First-principles data

According to PBEsol+DMFT at 600 K with a fixed double counting, Co<sub>3</sub>Fe<sub>2</sub>Si (Cmmm, #65) has a magnetic-ion contribution to the states at the poorer edge of the DMFT gap (0 if there is no gap or a wide band sets it) of 0.00 %.